Calculated properties

hexagonal antiperovskite Ba3NSb, 121Sb Mössbauer spectrum | r2SCAN+rVV10 | Sb IS vs. InSb: 1.21 mm/s | quadrupolar coupling constant at the Sb nucleus: -1.56 mm/s | EFG V_zz (Sb): 3.55 ×10²¹ V/m² | η_Q(Sb): 0.00
monoclinic Cd2PSb3Sn2 (C2, No. 5) | TM | atomic volume: 31.5 Å^3/atom